At the hybrid DFT (HSE06) level, CdBe2HgTe4 (I-42m) shows a computed band gap of 1.7 eV. At the DFT (r2SCAN) level, SnAl2Ru3 (P4/mmm, no. 123) shows a states at the Fermi level per eV per atom of its element (Ru 4d) of 1.21, a states at the Fermi level per eV per atom of its element (Al 3p) of 0.13, a states at the Fermi level per eV per atom of its element (Sn 5s) of 0.009 and a states at the Fermi level per eV per atom of its element (Sn 5p) of 0.11. According to r2SCAN+rVV10, SrCaIn2Br6 (R3) has a quadrupole coupling size (Ca) of 0.500 MHz and a highest NQR line (Ca) of 0.107 MHz. At the DFT-PBEsol level, BaCo2SbAs (I4mm) shows a lowest optical phonon at the zone centre (negative if imaginary) of 92.61 cm⁻¹.